When a N atom occupying a S lattice site in galena (PbS) (Fm3̄m, no. 225) (1 in 16) is calculated with HSE06 (remark: doubtful: it includes the strain energy of another functional's geometry), the ΔE_sub is 4.1 eV. We ran PET-OMat-S (machine-learned potential) on an Y atom occupying a Hf lattice site (10-fold site) in Hf₂PtGa₂ (C2/m, no. 12) (1 in 12) and found that its ΔE_sub is -0.1 eV. When a Ni atom occupying an Ag lattice site (site 2 of 2) in Ba₂Ag₂Se₃ (P1̄, no. 2) (1 in 8) is calculated with PBEsol, the ΔE_sub is 1.1 eV. When a Li atom occupying an Au lattice site (next to 2 Au and 10 Ni) in Ni₁₃Au₃ (Amm2, no. 38) (1 in 6) is calculated with PBEsol, the ΔE_sub is -0.7 eV. We ran optPBE-vdW on a Cu atom occupying a Ni lattice site in Sc₃NiAu₂ (P4/mmm, no. 123) (1 in 4) (remark: doubtful: it includes the strain energy of another functional's geometry) and found that its ΔE_sub is 0.5 eV. When a P atom occupying a Se lattice site (next to 1 Ge, 3 Li and 2 Zr) in Li₂GeZrSe₄ (P2/m, no. 10) (1 in 16) is calculated with SevenNet-l3i5 (machine-learned potential), the ΔE_sub is 1.0 eV. We ran r²SCAN+SOC on a Ca atom occupying a Pt lattice site in Pt₂Si (I4/mmm, no. 139) (1 in 16) and found that its ΔE_sub is 1.9 eV. When a Li atom occupying a Si lattice site (site 2 of 2) in kyanite (Al₂SiO₅) (1 in 8) is calculated with PBEsol (remark: doubtful: the cell isn't fully relaxed), the ΔE_sub is 9.9 eV. We ran r²SCAN on Hf substituting for Y in YZr4Ru5 (P4/mmm) (1 in 4) and found that its ΔE_sub is -0.6 eV. When a S atom occupying a Te lattice site (site 2 of 7) in HfPd₃Te₇Se (P3m1, no. 156) (1 in 21) is calculated with optB88-vdW (remark: doubtful: it includes the strain energy of another functional's geometry), the ΔE_sub is -0.2 eV. We ran PET-OMat-S (machine-learned potential) on a Hf atom occupying a Sr lattice site in SrAuIn₂Ge (I4mm, no. 107) (1 in 5) and found that its ΔE_sub is 3.3 eV. When a Tl atom occupying an Al lattice site in SrInAlGe₂ (P3m1, no. 156) (1 in 9) is calculated with LDA (remark: doubtful: it includes the strain energy of another functional's geometry), the ΔE_sub is 0.5 eV. When an In atom occupying a Mg lattice site (site 2 of 2) in Mg₂ZrFeRh₄ (P4/mmm, no. 123) (1 in 8) is calculated with optB88-vdW (remark: doubtful: it includes the strain energy of another functional's geometry), the ΔE_sub is 0.2 eV. We ran PET-OMat-S (machine-learned potential) on a Ni atom occupying a Fe lattice site in FeCo₄Ga₃ (P4/mmm, no. 123) (1 in 4) and found that its ΔE_sub is 0.5 eV. We ran r²SCAN+SOC on an As atom occupying a Bi lattice site (site 3 of 3) in Y₄SbBi₃ (P2/c, no. 13) (1 in 12) (remark: doubtful: it includes the strain energy of another functional's geometry) and found that its ΔE_sub is -1.1 eV. We ran LDA on an O atom occupying a S lattice site in stannite-type Ag₂ZnSnS₄ (1 in 16) and found that its ΔE_sub is -0.7 eV.